Calculated properties

Calculations on WC-type hafnium monosulfide with r²SCAN yield a spectrally averaged (400–700 nm) volume-normalised absorption of a small nanosphere in water of 11.4 μm² per μm³.

With r²SCAN, we obtain for SrPt₂Ge₂ (I4/mmm) (wavelength: 633, thickness: 10) a spectrally averaged (400–700 nm) volume-normalised absorption of a small nanosphere in water of 25.9 μm² per μm³, a spectrally averaged (700–1350 nm) volume-normalised absorption of a small nanosphere in water of 8.2 μm² per μm³ and an avg. imaginary dielectric constant from band-to-band transitions (800–2500 nm) of 22.1.

With PBEsol, we obtain for Li₂PtSn (F4̄3m) (wavelength: 633, thickness: 10) a spectrally averaged (400–700 nm) volume-normalised absorption of a small nanosphere in water of 44.2 μm² per μm³, a spectrally averaged (700–1350 nm) volume-normalised absorption of a small nanosphere in water of 1.9 μm² per μm³ and an avg. imaginary dielectric constant from band-to-band transitions (800–2500 nm) of 16.3.

With PBEsol, we obtain for SrPd₂Al₂ (I4/mmm) (wavelength: 633, thickness: 10) a spectrally averaged (400–700 nm) volume-normalised absorption of a small nanosphere in water of 35.5 μm² per μm³, a spectrally averaged (700–1350 nm) volume-normalised absorption of a small nanosphere in water of 2.5 μm² per μm³ and an avg. imaginary dielectric constant from band-to-band transitions (800–2500 nm) of 38.6.